DFT results

hexagonal manganese mononitride (P63/mmc) was studied in r²SCAN, where its permittivity at 633 nm (ε1) equals 2.2 and its permittivity at 633 nm (ε2) equals 13.
TaV2Mo2 (R-3m) was studied in r²SCAN, where its permittivity at 633 nm (ε1) equals -2.1 and its permittivity at 633 nm (ε2) equals 30.
Sr3Rh2Zn4 (C2/m) was studied in r²SCAN, where its permittivity at 633 nm (ε1) equals -3.7 and its permittivity at 633 nm (ε2) equals 13.
monoclinic Pd8GaGe2 (C2/m) was studied in r²SCAN, where its permittivity at 633 nm (ε1) equals -3.4 and its permittivity at 633 nm (ε2) equals 19.
Within r²SCAN, Ca2Pt7GaAs3 (I-4m2) is found to have a permittivity at 633 nm (ε1) of -2.0 and a permittivity at 633 nm (ε2) of 22.
Within r²SCAN, ScTc2Be9 (P63/mmc) is found to have a permittivity at 633 nm (ε1) of 2.5 and a permittivity at 633 nm (ε2) of 26.
Within r²SCAN, orthorhombic Mg8CuIn2 (Immm) is found to have a permittivity at 633 nm (ε1) of -28 and a permittivity at 633 nm (ε2) of 32.
Within r²SCAN, tetragonal PdPt2Au9 (P4/mmm) is found to have a permittivity at 633 nm (ε1) of -7.2 and a permittivity at 633 nm (ε2) of 14.
rhombohedral CaY2Cu2Al7 (R-3m) was studied in r²SCAN, where its permittivity at 633 nm (ε1) equals -0.80 and its permittivity at 633 nm (ε2) equals 27.
monoclinic Zr2TiC2 (C2/m) was studied in r²SCAN, where its permittivity at 633 nm (ε1) equals 4.1 and its permittivity at 633 nm (ε2) equals 11.
Within r²SCAN, tetragonal Sr2IrPd3Sb4 (P-4m2) is found to have a permittivity at 633 nm (ε1) of -4.5 and a permittivity at 633 nm (ε2) of 8.6.
Within r²SCAN, ScRhSb2 (P-3m1) is found to have a permittivity at 633 nm (ε1) of 6.6 and a permittivity at 633 nm (ε2) of 22.